DFT results

Within r2SCAN+rVV10, C2H6N2S (P-1) is found to have an incompressibility of 12 GPa.
Within DFT-r2SCAN, the (101) surface of La2MgO4 (I4/mmm) (ending in MgO over O, from the bulk band edges) is found to have a surface electron affinity χ of 2.4 eV.